At the DFT (r2SCAN) level, AlTi₄C₃ (P6₃/mmc, no. 194) (remark: metallic, and in good metals electrons carry most of the heat) shows a PBEsol Wiedemann-Franz electronic thermal conductivity κ_el at room temperature of 44 W m⁻¹ K⁻¹, a B/G of 1.23, a longitudinal speed of sound of 9.34 km s⁻¹, a transverse elastic wave velocity v_t of 5.84 km s⁻¹, an average sound velocity of 6.43 km s⁻¹, a Debye temperature θ_D of 835 K and a minimal lattice thermal conductivity (k_min) of 2.2 W m⁻¹ K⁻¹.

At the DFT (r2SCAN) level, LaMg3 (P63/mmc) (remark: metallic, and in good metals electrons carry most of the heat) shows an electron thermal conductivity k_e at room temperature (WF law) of 6.7 W m⁻¹ K⁻¹, a B/G of 2.41, a longitudinal speed of sound of 4.22 km s⁻¹, a transverse elastic wave velocity v_t of 2.18 km s⁻¹, an average sound velocity of 2.44 km s⁻¹, a Debye temperature θ_D of 241 K and a minimal lattice thermal conductivity (k_min) of 0.52 W m⁻¹ K⁻¹.

At the DFT (r2SCAN) level, AlNi₃Mg₂ (R-3m, no. 166) (remark: metallic, and in good metals electrons carry most of the heat) shows an electron thermal conductivity k_e at room temperature (WF law) of 80 W m⁻¹ K⁻¹, a B/G of 1.68, a longitudinal speed of sound of 6.54 km s⁻¹, a transverse elastic wave velocity v_t of 3.77 km s⁻¹, an average sound velocity of 4.18 km s⁻¹, a Debye temperature θ_D of 522 K and a minimal lattice thermal conductivity (k_min) of 1.4 W m⁻¹ K⁻¹.

At the DFT (r2SCAN) level, AgPd (P-6m2, no. 187) (remark: metallic, and in good metals electrons carry most of the heat) shows an electron thermal conductivity k_e at room temperature (WF law) of 210 W m⁻¹ K⁻¹, a B/G of 3.10, a longitudinal speed of sound of 4.27 km s⁻¹, a transverse elastic wave velocity v_t of 2.03 km s⁻¹, an average sound velocity of 2.28 km s⁻¹, a Debye temperature θ_D of 269 K and a minimal lattice thermal conductivity (k_min) of 0.73 W m⁻¹ K⁻¹.

According to DFT (r2SCAN), Zr₃HfN (Pm-3m, no. 221) (remark: metallic, and in good metals electrons carry most of the heat) has an electron thermal conductivity k_e at room temperature (WF law) of 24 W m⁻¹ K⁻¹, a B/G of 1.84, a longitudinal speed of sound of 5.45 km s⁻¹, a transverse elastic wave velocity v_t of 3.06 km s⁻¹, an average sound velocity of 3.41 km s⁻¹, a Debye temperature θ_D of 381 K and a minimal lattice thermal conductivity (k_min) of 0.91 W m⁻¹ K⁻¹.